DFT results

formula & space group & lab value & theory & result \\
\hline
LaHgSi & Cmcm & - & r2SCAN meta-GGA & energy above hull 18 meV/atom; cohesive energy 3.67 eV/atom; states at Fermi level 0.42 per eV per atom; unenhanced Sommerfeld coefficient 2.97 mJ/(mol K²); density 8.18 g/cm³; formation energy with spin-orbit coupling -0.668 eV/atom \\
NbPd9Ti2 & P4/mmm, tetragonal & - & r2SCAN meta-GGA & energy above hull 53 meV/atom; cohesive energy 4.93 eV/atom; states at Fermi level 0.68 per eV per atom; unenhanced Sommerfeld coefficient 19.3 mJ/(mol K²); density 10.59 g/cm³ \\
CoH5Zr2 & P4/ncc, tetragonal & - & r2SCAN meta-GGA & energy above hull 43 meV/atom; cohesive energy 3.94 eV/atom; states at Fermi level 0.21 per eV per atom; unenhanced Sommerfeld coefficient 3.84 mJ/(mol K²); density 6.10 g/cm³ \\
carbon (C) & Fmmm, orthorhombic & C (diamond, Fd-3m): cohesive energy = 711 kJ/mol (0 K); C (graphite): Sommerfeld coefficient = 0.0138 mJ/(mol K²) (single crystal, natural crystal, fit below 1.2 K, low-temperature calorimetry); C (phase not stated): density = 3.52 g/cm³ (denser of two forms listed) & r2SCAN+rVV10 & energy above hull 0.0 meV/atom; cohesive energy 7.71 eV/atom; states at Fermi level 0.008 per eV per atom; unenhanced Sommerfeld coefficient 0.019 mJ/(mol K²); density 2.27 g/cm³ \\
Sc5RuGa4 & P4/mmm & - & r2SCAN meta-GGA & energy above hull 20 meV/atom; cohesive energy 4.45 eV/atom; states at Fermi level 0.39 per eV per atom; unenhanced Sommerfeld coefficient 9.1 mJ/(mol K²); density 5.53 g/cm³ \\
CuGe2Mg3 & Pnma, orthorhombic & - & r2SCAN meta-GGA & energy above hull 95 meV/atom; cohesive energy 2.98 eV/atom; states at Fermi level 0.33 per eV per atom; unenhanced Sommerfeld coefficient 4.68 mJ/(mol K²); density 4.16 g/cm³ \\
YScRh2 & Fm-3m & - & r2SCAN meta-GGA & energy above hull 42 meV/atom; cohesive energy 5.69 eV/atom; states at Fermi level 0.35 per eV per atom; unenhanced Sommerfeld coefficient 3.32 mJ/(mol K²); density 7.72 g/cm³ \\
Mo5Ta3 & Im-3m, cubic & - & r2SCAN meta-GGA & energy above hull 27 meV/atom; cohesive energy 6.67 eV/atom; states at Fermi level 0.47 per eV per atom; unenhanced Sommerfeld coefficient 8.88 mJ/(mol K²); density 12.98 g/cm³; formation energy with spin-orbit coupling -0.173 eV/atom \\
AgAu2Zn5 & I4/mmm, tetragonal & - & r2SCAN meta-GGA & energy above hull 56 meV/atom; cohesive energy 2.25 eV/atom; states at Fermi level 0.23 per eV per atom; unenhanced Sommerfeld coefficient 4.24 mJ/(mol K²); density 11.26 g/cm³; formation energy with spin-orbit coupling -0.119 eV/atom \\
rhodium(II) oxide (RhO) & P4_2/mmc, tetragonal & - & r2SCAN meta-GGA & energy above hull 71 meV/atom; cohesive energy 4.81 eV/atom; states at Fermi level 0.60 per eV per atom; unenhanced Sommerfeld coefficient 2.82 mJ/(mol K²); density 8.71 g/cm³ \\
Ag2MgZr & P4/mmm, tetragonal & - & r2SCAN meta-GGA & energy above hull 61 meV/atom; cohesive energy 3.39 eV/atom; states at Fermi level 0.56 per eV per atom; unenhanced Sommerfeld coefficient 5.28 mJ/(mol K²); density 7.22 g/cm³ \\
AlNi2Y2 & Cmmm, orthorhombic & - & r2SCAN meta-GGA & energy above hull 49 meV/atom; cohesive energy 4.70 eV/atom; states at Fermi level 0.53 per eV per atom; unenhanced Sommerfeld coefficient 6.30 mJ/(mol K²); density 5.56 g/cm³ \\
Cu3MgPt4 & Pmma, orthorhombic & - & r2SCAN meta-GGA & energy above hull 56 meV/atom; cohesive energy 4.85 eV/atom; states at Fermi level 0.41 per eV per atom; unenhanced Sommerfeld coefficient 7.76 mJ/(mol K²); density 14.87 g/cm³; formation energy with spin-orbit coupling -0.311 eV/atom \\
Sr2BeP2 & Cmc21 & - & r2SCAN meta-GGA & energy above hull 41 meV/atom; cohesive energy 3.90 eV/atom; states at Fermi level 0.03 per eV per atom; unenhanced Sommerfeld coefficient 0.40 mJ/(mol K²); density 3.30 g/cm³ \\
Ga2Ti2Y & I4/mmm, tetragonal & - & r2SCAN meta-GGA & energy above hull 63 meV/atom; cohesive energy 4.35 eV/atom; states at Fermi level 0.76 per eV per atom; unenhanced Sommerfeld coefficient 9.00 mJ/(mol K²); density 5.47 g/cm³ \\
GeNTa3 & Cmcm, orthorhombic & - & r2SCAN meta-GGA & energy above hull 90 meV/atom; cohesive energy 7.21 eV/atom; states at Fermi level 0.35 per eV per atom; unenhanced Sommerfeld coefficient 4.20 mJ/(mol K²); density 14.66 g/cm³; formation energy with spin-orbit coupling -0.703 eV/atom \\